| Crystal | Space group | Method | Remark | Magnetic moment [μB per formula unit] |
|---|---|---|---|---|
| La3TiAl2O9 | P4/mmm | DFT-PBE | doubtful; another spin order may be lower | 0.58 |
| Sr4Ac | R-3m | DFT (r2SCAN) | - | 0.00 |
| ZnIn2GeN4 | Pmn21 | DFT (r2SCAN) | - | 0.00 |
| LiCrAs2O7 | C2 | PBE+U | other calculations of this phase find no net moment | 3.00 |
| YbFe2O4 | C2/m | DFT-PBEsol | 4f moments left out | 0.00 |
| CoGe3Se8 | P-3m1 | r²SCAN+rVV10 | - | 0.00 |
| Mn2NiIn3 | P4/mmm | DFT (r2SCAN) | another spin order may be lower | 7.24 |
| Ga2V5S8 | P1 | DFT (r2SCAN) | - | 0.00 |
| NaNiVF6 | R3 | r²SCAN+U | - | 0.00 |
| CaRuInGe2 | C2/m | DFT (r2SCAN) | - | 0.00 |
| NbTe3 | Cmcm | vdW-DF-cx | - | 0.00 |
| Nb4VMo3 | Pmmm | DFT (r2SCAN) | - | 0.00 |
| Ti4C3S | P63/mmc | DFT (r2SCAN) | - | 0.00 |
| Tb4Rh7As6 | Im-3m | DFT (r2SCAN) | 4f moments left out | 0.00 |
| Rb3Mn2F9 | C2 | r²SCAN+U+rVV10 | the magnetic order is undecided | 8.00 |
| MnNi6Be3Si2 | P4/nmm | DFT (r2SCAN) | - | 0.00 |
| ScMn3Pb2 | P-3m1 | DFT-PBEsol | not the ground state | 6.18 |
| Cu2SnSiO6 | Pmm2 | r²SCAN+D3(BJ) | not the ground state | 2.0 |
| V8O7Cl2 | P-3m1 | r²SCAN+rVV10 | - | 0.00 |
| TiV2Ag4 | I4mm | DFT (r2SCAN) | another spin order may be lower | 4.73 |
| NaCdVO4 | Cmcm | DFT (r2SCAN) | - | 0.00 |
| MnAg2 | P4/nmm | PBEsol+SOC | not the ground state | 3.34 |
| MnCoPdNi | Pmm2 | DFT-PBEsol | another spin order may be lower | 6.18 |
| Mg2HgSe3 | Cmc21 | HSEsol | - | 0.00 |